LiBS2 in I-42d by r2SCAN+rVV10 -> total magnetic moment 0.00 μB/formula unit
Ta3AgO8 in Ibam by hybrid DFT (HSE06) -> net moment 0.00 μB/formula unit
Ru3Ga2FeO12 in Cmm2 by hybrid DFT (HSE06) -> magnetic moment 0.00 μB per formula unit
Chevrel phase Mo6LuS8 by DFT (r2SCAN) -> net moment 0.00 μB/formula unit
Ti4FeMnO8 in F-43m by DFT (r2SCAN) (remark: doubtful; another spin order may be lower) -> net moment 5.02 μB per formula unit
ZnPtIrV in P4mm by DFT (r2SCAN) -> magnetic moment 0.00 μB/formula unit
GaFeMn4 in C2/m by HSEsol (remark: other calculations of this phase find no net moment) -> magnetic moment per formula unit 19.14 μB
Ni6Sm4Si6I in P-4m2 by DFT (r2SCAN) (remark: 4f moments left out) -> total magnetic moment 0.00 μB per formula unit
W2O5Cl2 in Cmm2 by r2SCAN+U+rVV10 -> total spin moment 0.00 μB/formula unit
CrW2TiN4 in P-6m2 by DFT-PBEsol (remark: doubtful; another spin order may be lower) -> net magnetic moment 0.77 μB/formula unit
Na3ScO2N6 in R-3m by r2SCANh -> net moment 0.00 μB/formula unit
Bi2PbSe4 in Pnma by r2SCAN+rVV10 -> net magnetic moment per formula unit 0.00 μB